Q: What does r2SCAN+U give for trigonal IrScFeO$_6$ [P$\bar{3}$1c, No. 163]?
A: The Cv (T = 50 K) is 18.9 J/(mol K), the Cv (T = 100 K) is 60.3 J/(mol K), the Cv (T = 200 K) is 130.5 J/(mol K), the Cv (T = 298 K) is 169.2 J/(mol K), the Cv (T = 600 K) is 207.9 J/(mol K) and the Cv (T = 1000 K) is 217.8 J/(mol K).

Q: What does r2SCAN+rVV10 give for a-Al$_2$O$_3$–La$_2$O$_3$ (80 mol% Al$_2$O$_3$, 20 mol% La$_2$O$_3$) (remark: a learned potential made the glass)?
A: The vibrational entropy S$_{vib}$ at 300 K is 1.91 k_B per atom and the ZPVE is 83.2 meV per atom.

Task: estimate the r2SCAN result for orthorhombic FeMn$_3$ [Pmmm, No. 47].
Answer: formation energy relative to the convex hull 40 meV per atom, crystal binding energy relative to isolated atoms 3.55 eV per atom, density of states at the Fermi level 0.66 per eV per atom, γ$_{band}$ 6.20 mJ/(mol K²) and crystallographic density D$_x$ 6.92 g/cm3

Task: estimate the r2SCAN result for monoclinic Ca$_3$SeO$_{10}$Te$_2$ [P2$_1$, No. 4].
Answer: Cv (T = 50 K) 70 J/(mol K), Cv (T = 100 K) 157 J/(mol K), Cv (T = 200 K) 256 J/(mol K), Cv (T = 298 K) 309 J/(mol K), Cv (T = 600 K) 368 J/(mol K) and Cv (T = 1000 K) 387 J/(mol K)

Q: What does r2SCAN give for Sc2TiIr3 [Cmmm]?
A: The formation energy relative to the convex hull is 38 meV per atom, the crystal binding energy relative to isolated atoms is 6.71 eV per atom, the density of states at the Fermi level is 0.58 per eV per atom, the γ$_{band}$ is 8.22 mJ/(mol K²), the crystallographic density D$_x$ is 12.28 g/cm3 and the formation energy with SOC is -1.014 eV per atom.

Q: What does PBEsol+DMFT give for cubic GaZnTi$_6$ [Pm$\bar{3}$, No. 200]?
A: The coefficient of the T-linear term in the electronic heat capacity is 10.912 mJ/(mol K²).

Q: What does PBEsol+DMFT give for TiPt2Al5 [P2/m]?
A: The coefficient of the T-linear term in the electronic heat capacity is 12.296 mJ/(mol K²).

Task: estimate the r2SCAN+rVV10 result for a-Si$_{50}$Te$_{50}$ (remark: a learned potential made the glass).
Answer: vibrational entropy S$_{vib}$ at 300 K 4.28 k_B per atom and ZPVE 37.9 meV per atom

Q: What does r2SCAN give for Mo3Zn2N [P4132]?
A: The constant-pressure heat capacity at 300 K is 136.8 J/(mol K), the specific heat capacity at 300 K is 0.316 kJ/(kg K) and the electronic heat capacity is 2.4 J/(mol K).

Task: estimate the r2SCAN result for orthorhombic SnAl$_3$Ti$_{12}$ [Pmmm, No. 47].
Answer: formation energy relative to the convex hull 55 meV per atom, crystal binding energy relative to isolated atoms 4.64 eV per atom, density of states at the Fermi level 1.08 per eV per atom, γ$_{band}$ 40.6 mJ/(mol K²), crystallographic density D$_x$ 4.62 g/cm3 and formation energy with SOC -0.253 eV per atom

Task: estimate the r2SCAN result for CoAu3Al6 [P3m1].
Answer: formation energy relative to the convex hull 72 meV per atom, crystal binding energy relative to isolated atoms 4.06 eV per atom, density of states at the Fermi level 0.18 per eV per atom, γ$_{band}$ 4.2 mJ/(mol K²), crystallographic density D$_x$ 8.28 g/cm3 and formation energy with SOC -0.435 eV per atom

Task: estimate the PBEsol+DMFT result for V3SnN [Pm-3m].
Answer: coefficient of the T-linear term in the electronic heat capacity 13.570 mJ/(mol K²)

Task: estimate the PBEsol+DMFT result for the (100) surface of TaVSi [P4/nmm] (5.3 Å film).
Answer: coefficient of the T-linear term in the electronic heat capacity 6.951 mJ/(mol K²)

Q: What does r2SCAN give for half-Heusler CoNbGe?
A: The Cv (T = 50 K) is 9.3 J/(mol K), the Cv (T = 100 K) is 35.4 J/(mol K), the Cv (T = 200 K) is 60.3 J/(mol K), the Cv (T = 298 K) is 67.8 J/(mol K), the Cv (T = 600 K) is 72.9 J/(mol K) and the Cv (T = 1000 K) is 74.1 J/(mol K).

Q: What does r2SCAN give for HoNi2Ge2 [I4/mmm]?
A: The formation energy relative to the convex hull is 0.0 meV per atom, the density of states at the Fermi level is 0.60 per eV per atom, the γ$_{band}$ is 7.10 mJ/(mol K²) and the crystallographic density D$_x$ is 9.04 g/cm3.

Q: What does r2SCAN give for RuIrGa2 [Fm-3m]?
A: The formation energy relative to the convex hull is 0.0 meV per atom, the crystal binding energy relative to isolated atoms is 5.24 eV per atom, the density of states at the Fermi level is 0.24 per eV per atom, the γ$_{band}$ is 2.28 mJ/(mol K²), the crystallographic density D$_x$ is 13.22 g/cm3 and the formation energy with SOC is -0.447 eV per atom.